Simulation summary

r²SCAN run on Pt3In7 [Im-3m] finished: number of electrons in occupied 5d states per Pt atom = 9.0, normalized first moment of the occupied Pt 5d projected density of states about E_F = -3.60 eV, number of electrons in occupied 5s states per In atom = 1.1, normalized first moment of the occupied In 5s projected density of states about E_F = -5.49 eV, number of electrons in occupied 5p states per In atom = 1.9, normalized first moment of the occupied In 5p projected density of states about E_F = -3.63 eV
r²SCAN run on SrMgF4 [P2_1/c, #14] finished: number of electrons in occupied 2p states per F atom = 5.8, VBM-referenced center of mass of the occupied F 2p partial DOS = -1.10 eV